{"compound": "WTeCl4", "space_group": "P-1", "method": "PET-OMAD-S+D3(BJ) (machine-learned potential)", "cell volume [Å³]": 291.1, "number of formula units Z": 2}
{"compound": "LiMg2Ga2", "space_group": "P4/m", "method": "DFT (r2SCAN)", "unit cell volume (10 atoms) [Å³]": 179.5}
{"compound": "ScVMo4", "space_group": "C2/m", "method": "PET-OMat-S (machine-learned potential)", "unit cell volume [Å³]": 192.5, "number of atoms in the cell": 12, "volume per atom [Å³]": 16.04}
{"compound": "Ag3Zn", "space_group": "Pm-3m", "method": "DFT (PBEsol)", "conventional cell volume (4 atoms) [Å³]": 63.96}
{"compound": "Ir2TiGa", "space_group": "I4/mmm", "method": "DFT (r2SCAN)", "volume of the unit cell (Z = 2) [Å³]": 115.4}
{"compound": "NiFe", "space_group": "P-6m2", "method": "DFT (PBEsol)", "conventional cell volume (Z = 1) [Å³]": 21.47}
{"compound": "Li2LuIn", "space_group": "Fm-3m", "method": "SevenNet-l3i5 (machine-learned potential)", "unit cell volume [Å³]": 311.0, "number of atoms in the cell": 16}
{"compound": "NiSiP", "space_group": "F-43m", "method": "MACE-MPA-0 (machine-learned potential)", "cell volume V (12 atoms) [Å³]": 164.4}
{"compound": "YGe", "space_group": "I41/amd", "method": "DFT (r2SCAN)", "unit cell volume (16 atoms) [Å³]": 365.4}
{"compound": "GaAlO3", "space_group": "P21/m", "method": "MACE-MPA-0 (machine-learned potential)", "cell volume [Å³]": 110.8, "number of atoms in the cell": 10}
{"compound": "PdAg3", "space_group": "P-6m2", "method": "EAM (force field)", "volume of the unit cell [Å³]": 65.96, "number of atoms in the cell": 4, "volume per atom [Å³]": 16.49}
{"compound": "CdGeTeO6", "space_group": "P312", "method": "hybrid DFT (HSE06)", "conventional cell volume [Å³]": 108.2, "number of formula units Z": 1}
{"compound": "triclinic Sr2V2O7", "method": "DFT (r2SCAN)", "volume of the conventional unit cell [Å³]": 639.8, "number of formula units Z": 4}
{"compound": "ZrRuIrAl", "space_group": "F-43m", "method": "DFT (r2SCAN)", "cell volume V (16 atoms) [Å³]": 248.0, "volume per atom [Å³]": 15.50}
{"compound": "YFe2B2", "space_group": "I4/mmm", "method": "DFT (PBE)", "volume of the unit cell (Z = 2) [Å³]": 122.8}
{"compound": "Ca3U2PuN6", "space_group": "C2/m", "method": "DFT (r2SCAN)", "conventional cell volume [Å³]": 366.0, "number of atoms in the cell": 24}
{"compound": "SrCaCoN2", "space_group": "C2/m", "method": "DFT (r2SCAN)", "unit cell volume (20 atoms) [Å³]": 342.0}
{"compound": "Sr2ZnNBi", "space_group": "P21/m", "method": "PET-OMAD-S+D3(BJ) (machine-learned potential)", "volume of the conventional unit cell (10 atoms) [Å³]": 239.3}
{"compound": "HfC", "space_group": "P6_3/mmc", "method": "rVV10", "unit cell volume [Å³]": 60.40, "number of atoms in the cell": 4, "volume per atom [Å³]": 15.10}
{"compound": "Co4TeO8", "space_group": "P-1", "method": "r²SCAN+U", "conventional cell volume (Z = 2) [Å³]": 301.3, "volume per atom [Å³]": 11.59}
{"compound": "NiSO4", "space_group": "Cmcm", "method": "DFT (r2SCAN)", "unit cell volume [Å³]": 255.1, "number of atoms in the cell": 24}
{"compound": "zinc blende CdTe", "space_group": "F-43m", "method": "WC", "cell volume V (Z = 4) [Å³]": 271.4}
{"compound": "Pd2SbTe3", "space_group": "P-3m1", "method": "SG4", "unit cell volume (Z = 2) [Å³]": 279.6}
{"compound": "Ru6Al5Si", "space_group": "Cmmm", "method": "PET-MAD-S 1.6 (machine-learned potential)", "volume of the conventional unit cell (24 atoms) [Å³]": 313.3}
{"compound": "CsCl-type RuAl", "method": "r²SCAN+SOC", "unit cell volume (Z = 1) [Å³]": 26.58}
{"compound": "BaMgPH", "space_group": "P4/nmm", "method": "DFT (PBEsol)", "volume of the unit cell [Å³]": 170.2, "number of formula units Z": 2, "volume per atom [Å³]": 21.28}
{"compound": "Ge2SSe", "space_group": "Pmn21", "method": "DFT (LDA)", "conventional cell volume (8 atoms) [Å³]": 162.9, "volume per atom [Å³]": 20.36}
{"compound": "LiLaHfZrO6", "space_group": "I-4", "method": "RPBE", "unit-cell volume (Z = 2) [Å³]": 275.3, "volume per atom [Å³]": 13.77}
{"compound": "Na2InGaS4", "space_group": "Amm2", "method": "DFT (PBEsol)", "unit cell volume (16 atoms) [Å³]": 392.6, "volume per atom [Å³]": 24.54}
{"compound": "YPd2B2C", "space_group": "I4/mmm", "method": "r²SCAN-L", "unit-cell volume (12 atoms) [Å³]": 153.4}
{"compound": "Ir2NiGa", "space_group": "P4/mmm", "method": "DFT (PBEsol)", "cell volume [Å³]": 51.70, "number of formula units Z": 1, "volume per atom [Å³]": 12.92}
{"compound": "antiperovskite Sc3InC", "space_group": "Pm-3m", "method": "r²SCAN+rVV10", "cell volume [Å³]": 93.00, "number of atoms in the cell": 5}